DFT results

Q: What does r2SCAN give for LuScO3 [P63/mmc, no. 194]?
A: The hole Frohlich coupling is 3.25, the hole polaron binding is 225 meV, the hole polaron mass is 3.0 m_e and the mean longitudinal polar phonon is 66 meV.

Q: What does r2SCAN+rVV10 give for Sr3GdSb3 [Cc]?
A: The volume is 33.3 Å³ per atom.

Task: estimate the r2SCAN result for Sc4AsTeSeS [P2/m, no. 10] (on the lattice of Sc4SbTeSeS).
Answer: mean distance to the nearest neighbour 2.716 Å and mean distance from the As site to its 6 nearest neighbours 2.744 Å

Q: What does r2SCAN give for Ni2RhPd [I4/mmm]?
A: The reflectance (450 nm) is 68 %, the reflectance (550 nm) is 72 %, the reflectance (633 nm) is 74 % and the reflectance (650 nm) is 74 %.

Q: What does r2SCAN shifted to the HSE06 gap with spin–orbit coupling give for Ba5GeBi2 [Pnma]?
A: The calculated onset above band gap is 0.13 eV, the onset of direct absorption at 10 per μm is 1.14 eV, the direct absorption at 589 nm is 42 per μm and the efficiency of an ideal solar cell 0.5 μm thick by direct absorption is 15.9 %.

Q: What does r2SCAN give for La6GaSn2 [P-62m, no. 189]?
A: The net spin moment (with spin-orbit coupling) is 4.99 μB per formula unit.

Q: What does r2SCAN give for V8CrMn2 [C2/m, no. 12]?
A: The electrons per atom (filled shells, V 3d) is 4.0, the band centre from the Fermi level (filled shells, V 3d) is -1.49 eV, the electrons per atom (filled shells, Cr 3d) is 5.3, the band centre from the Fermi level (filled shells, Cr 3d) is -1.56 eV, the electrons per atom (filled shells, Mn 3d) is 5.8 and the band centre from the Fermi level (filled shells, Mn 3d) is -2.35 eV.

Task: estimate the r2SCAN result for Zr2CuAuGa2 [P3m1, no. 156].
Answer: calculated band gap 0.00 eV